Calculated properties

[r²SCAN+U] BaCo2P2O8 [P-3]: unit cell volume = 200.3 Å³, number of atoms in the cell = 13, volume per atom = 15.41 Å³
[r²SCAN] iron diboride (FeB2) [Pmmn]: conventional cell volume = 45.48 Å³, number of atoms in the cell = 6